DFT results

CaYAuZn (No. 99) was studied in r2SCAN meta-GGA, where its permittivity at 633 nm (ε1) equals -6.1 and its permittivity at 633 nm (ε2) equals 7.9.
Within HSE06+SOC, n-type carriers in CdC₂O₄·3H₂O (No. 2) (remark: The electrons are so heavy that they may hop rather than move in bands, which the calculation assumes) is found to have a Seebeck coefficient at 600 K (doping 1e+18 per cm³) of -783 μV/K, a Seebeck coefficient at 600 K (doping 1e+19 per cm³) of -584 μV/K, a Seebeck coefficient at 600 K (doping 1e+20 per cm³) of -385 μV/K and a Seebeck coefficient at 600 K (doping 1e+21 per cm³) of -183 μV/K.
Sc substituting for Hf in HfPd2Ag (P4/mmm) (1 in 8) was studied in PET-OMAD-S (machine-learned potential), where its substitution energy equals -0.35 eV.
The Mössbauer signal from 121Sb nuclei in BaIrSb (No. 198) was studied in r2SCAN+rVV10, where its isomer shift against InSb (Sb) equals 1.77 mm/s, its quadrupole coupling (Sb) equals -7.05 mm/s, its field gradient Vzz (Sb) equals 16.1 ×10²¹ V/m² and its field gradient's asymmetry (Sb) equals 0.00.
Within r2SCAN meta-GGA, MgRh2Al2 (P4/mbm) is found to have an absorption of a small sphere in water (400 to 700 nm) of 19 μm²/μm³ and an absorption of a small sphere in water (700 to 1350 nm) of 7.2 μm²/μm³.
LaHfPd2 (P4/mmm) was studied in HSE06 hybrid DFT, where its density of states within about 0.2 eV of the Fermi level equals 0.619 states/eV per atom.
Within r2SCAN meta-GGA, Ba₂Pt₄InSn (No. 164) is found to have a width of hyperbolic range of 0.29 eV and a mean interband ε2 from 800 to 2500 nm of 20.
a film of BaNiF₆(112̄0) on GeSe(100) was studied in r2SCAN+rVV10 with HSE06 band edges, where its valence offset (film less substrate) equals -3.50 eV and its conduction offset (film less substrate) equals -0.855 eV.
MnCrCl₆ (No. 5) was studied in r2SCAN+U+rVV10, where its volume equals 22.8 Å³ per atom.
Within r2SCAN+U, RbK₂NpCl₆ (No. 14) is found to have an electrons per atom (filled shells, Rb 4p) of 6.0, a band centre from the valence band top (filled shells, Rb 4p) of -10.54 eV, an electrons per atom (filled shells, K 3p) of 6.0, a band centre from the valence band top (filled shells, K 3p) of -13.51 eV, an electrons per atom (filled shells, Np 6d) of 1.7 and an electrons per atom (filled shells, Np 5f) of 4.2.
Mg₂Hf₂Zr (No. 139) was studied in r2SCAN meta-GGA, where its interband ε2 (0.5 eV) equals 59, its interband ε2 (0.75 eV) equals 50, its interband ε2 (1 eV) equals 46, its interband ε2 (1.25 eV) equals 39, its interband ε2 (1.5 eV) equals 37 and its interband ε2 (2 eV) equals 22.
Within r2SCAN meta-GGA, Y₆P₃Se₂S (No. 12) is found to have a computed band gap of 0.00 eV.
Within r2SCAN meta-GGA, La₂Cu₁₅Ag₂ (No. 166) is found to have a states at the Fermi level of 0.53 per eV per atom.
Within r2SCAN+U, Mo₁₇O₄₇ (No. 1) is found to have a magnetic moment of 0.00 μB per atom.
Within r2SCAN+rVV10 with HSE06 band edges, a MgCu₂(110) contact on In₂O₃(110) (remark: this method failed a lab check: a barrier's change between two metals on one substrate) is found to have an electron barrier of -0.343 eV and a hole barrier of 2.95 eV.
BeHg₃S₄ (No. 121) was studied in DFT (PBEsol), where its bulk modulus equals 68 GPa.
Within r2SCAN meta-GGA, Au₂As₃ (No. 12) is found to have a magnetic moment of 0.00 μB per atom.
Within r2SCAN+U and HSE06, potassium tetrafluoromanganate(III) (KMnF₄) (No. 14) is found to have an electronic permittivity of 2.25, an ionic permittivity of 4.02, a refractive index of 1.50, a birefringence of 0.018, a reflectance below the gap of 0.040 and an electronic polarisability of 6.00 Å³ per formula unit.
Within r2SCAN+rVV10, Rb₇O₂Cl₃ (No. 139) is found to have an energy above hull of 51 meV/atom, a cohesive energy of 2.95 eV/atom and a density of 3.16 g/cm³.
BaAg2P2 (I4/mmm) (on the lattice of BaCu2P2) was studied in HSE06 hybrid DFT, where its computed band gap equals 0.00 eV.
R-3m Y2C(10-14) on P63/m Nb3Te4(10-10), fit 2 was studied in r2SCAN+rVV10, where its shortest distance across equals 2.13 Å.
Sc₄CoNi₂Pt (No. 166) was studied in r2SCAN meta-GGA, where its electrons per atom (filled shells, Sc 3d) equals 1.9, its band centre from the Fermi level (filled shells, Sc 3d) equals -2.32 eV, its electrons per atom (filled shells, Co 3d) equals 7.9, its band centre from the Fermi level (filled shells, Co 3d) equals -2.14 eV, its electrons per atom (filled shells, Ni 3d) equals 8.8 and its band centre from the Fermi level (filled shells, Ni 3d) equals -2.26 eV.
Nb₃Ga₂C (No. 213) was studied in r2SCAN meta-GGA, where its volume equals 14.7 Å³ per atom.
La2Mn3Si5 (P-1) was studied in r2SCAN meta-GGA, where its electrons per atom (filled shells, Si 3p) equals 3.0 and its band centre from the Fermi level (filled shells, Si 3p) equals -3.46 eV.